Calculated properties

formula	symmetry	theory	E_above_hull [meV/atom]	cohesive energy (E_coh) [eV per atom]	DOS at EF [per eV per atom]	band-structure Sommerfeld coefficient γ_band [mJ/(mol K²)]	calculated density [g cm⁻³]
tetragonal CaAg4Al2	I4/mmm	r2SCAN meta-GGA	14	3.19	0.29	4.76	6.73